Computed values

We ran r2SCAN on La3Ir2B2N3 in I4/mmm and found that its ħω_max is 110 meV.

We ran r2SCAN on NaAlAs2O7 in P21/c and found that its band gap pressure coefficient is 38.8 meV/GPa, its theoretical volume deformation potential of the band gap aV is -3.44 eV, its theoretical slope of the minimum direct gap vs. ln(V/V0) is -3.48 eV and its modulus of hydrostatic compression is 88.7 GPa.

When Sr3AuIn3Ge2 in P-62m is calculated with r2SCAN, the luminous transmittance of a 10 nm thick film is 19 %, the width of the hyperbolic frequency range is 0.04 eV and the absorptive part ε2 of the interband dielectric function averaged from 800 to 2500 nm is 26.

When Rh (111) deposited on GaPO4 (01−12) is calculated with r2SCAN+rVV10, the equilibrium interface separation deq is 2.03 Å.